Calculated properties

Cl7 Cs3 Mg2 (#139) by r2SCAN+rVV10 → average Bader volume of Cs 35.8 Å³, average Bader volume of Mg 5.6 Å³, average Bader volume of Cl 31.1 Å³
Cu2 Ge1 Te2 (#15) by r2SCAN+rVV10 → average Bader volume of Cu 14.8 Å³, average Bader volume of Ge 19.5 Å³, average Bader volume of Te 34.8 Å³